DFT results

| crystal | space group | system | method | result |
|---|---|---|---|---|
| oxygen-bridged dimer F-Si(CH2)-O-Si-CH3 strained by +2% | - | - | DFT (PBE) | strain and crowding energy 0.96 eV per dimer |
| In3Ga2AlN6 | Cm | at 4 GPa | HSE06@PBE | calculated smallest direct gap 1.669 eV |
| CaCu2Si2 | I4/mmm | - | r2SCAN+rVV10, for the best-conducting or the mean polarisation | energy of the lowest plasmon for the best-conducting or the mean polarisation 15.19 eV |
| AsCl3 | P2_12_12_1 | - | r2SCAN+D4 | density 2.65 g/cm³; energy above competing phases -300 meV/atom |